SnPb3 (I-42d) was studied in r2SCAN, where its unit cell volume equals 499.8 Å³ and its number of atoms in the cell equals 16.
Within PBEsol, tetragonal In₂AuPt₁₁Sc₂ (I4/mmm) is found to have a unit cell volume of 505.7 Å³, a number of formula units Z of 2 and a volume per atom of 15.80 Å³.
Within r2SCANh, rhombohedral ScNaSe₂ (R3̄m) is found to have a unit cell volume (hexagonal axes) of 275.3 Å³ and a number of atoms in the cell of 12.
Within r2SCAN, tetragonal SnCdY (P4/nmm) is found to have a unit cell volume (Z = 2) of 152.2 Å³.
Within r2SCAN, hexagonal TiRb₂Si₃O₉ (P6₃/m) is found to have a unit cell volume (30 atoms) of 412.5 Å³.
β-TeO₃ was studied in PBEsol, where its unit cell volume (hexagonal axes) equals 280.5 Å³ and its number of formula units Z equals 6.
Ti2TaSn (Cmcm) was studied in HSE03, where its unit cell volume equals 284.8 Å³ and its number of formula units Z equals 4.
monoclinic BiIn₂Ag₃O₆ (C2/m) was studied in PET-OMAD-S (machine-learned potential), where its unit cell volume equals 376.7 Å³, its number of formula units Z equals 2 and its volume per atom equals 15.69 Å³.
Within r2SCAN, MgHfZn (P4/nmm) is found to have a unit cell volume of 114.9 Å³ and a number of formula units Z of 2.
hexagonal Al₃NiIr₂Ti₃ (P6̄2m) was studied in PBEsol, where its unit cell volume equals 130.5 Å³ and its number of formula units Z equals 1.
B19 RhMo (Pmma) was studied in r2SCAN, where its unit cell volume equals 57.91 Å³ and its number of formula units Z equals 2.
tetragonal ZnIr₂Cr (P4/mmm) was studied in PBEsol, where its unit cell volume equals 52.54 Å³, its number of formula units Z equals 1 and its volume per atom equals 13.13 Å³.
Within r2SCAN+SOC, fluorite-type Sn₂Pt (Fm3̄m) is found to have a unit cell volume (Z = 4) of 271.4 Å³ and a volume per atom of 22.62 Å³.
Within HSE06, La2ScInO6 (R-3) is found to have a unit cell volume (hexagonal axes) of 408.3 Å³ and a number of atoms in the cell of 30.
cubic NiCoMnGe (F4̄3m) was studied in PBEsol, where its unit cell volume equals 184.3 Å³ and its number of atoms in the cell equals 16.
monoclinic SnGeS₃ (P2₁/c) was studied in r2SCAN+rVV10, where its unit cell volume equals 488.5 Å³ and its number of atoms in the cell equals 20.
Ca2Cu4SiAs3 (P-4m2) was studied in BEEF-vdW, where its unit cell volume (10 atoms) equals 179.3 Å³.
monoclinic WNbTaHfC₄ (Cm) was studied in PBEsol, where its unit cell volume (Z = 2) equals 176.4 Å³ and its volume per atom equals 11.02 Å³.
Within r2SCAN, Sr2CaSbO6 (P21/c) is found to have a unit cell volume of 286.6 Å³ and a number of formula units Z of 2.
trigonal In₂Ti₄CO (P3̄m1) was studied in r2SCAN, where its unit cell volume (Z = 1) equals 117.2 Å³.
Within PBE, Co3Pd2BiAs (Fd-3m) is found to have a unit cell volume of 1720 Å³ and a number of formula units Z of 16.
Within r2SCAN-L, tetragonal CuRhYSi₂ (I4̄m2) is found to have a unit cell volume (10 atoms) of 160.9 Å³.
tetragonal AgPtHf (I4mm) was studied in MACE-MPA-0 (machine-learned potential), where its unit cell volume (Z = 2) equals 108.4 Å³ and its volume per atom equals 18.07 Å³.
Within r2SCAN+rVV10, tetragonal SiS2 (I-42d) is found to have a unit cell volume (12 atoms) of 260.3 Å³.